Calculations on Fe2ZrB2 (I4/mmm) with r²SCAN yield an interband ε2 at 0.5 eV of 50, an interband ε2 at 0.75 eV of 51, an interband ε2 at 1 eV of 44, an interband ε2 at 1.25 eV of 35, an interband ε2 at 1.5 eV of 27 and an interband ε2 at 2 eV of 19.
With r2SCAN+rVV10, we obtain for Mn2BaSb2 (I4/mmm) (T/K = 300) an ω at 50% κph accumulation (100 nm grains) of 55 1/cm and an ω at 90% κph accumulation (100 nm grains) of 126 1/cm.
Calculations on InCuPd2 (P4/mmm) (-1% equibiaxial strain in (110)) with r²SCAN yield a perpendicular strain ε⊥ along the (110) normal of 1.026 %.
With r²SCAN, we obtain for scandium tantalate (Pnc2) (T/K = 300) a single-grain lattice thermal conductivity κl (a axis, 100 nm grain) of 5.8 W/mK, a grain-interior phonon thermal conductivity parallel to b at 100 nm grain size of 6.3 W/mK and an intragranular κ_lat along the c axis (grain size 100 nm) of 5.4 W/mK.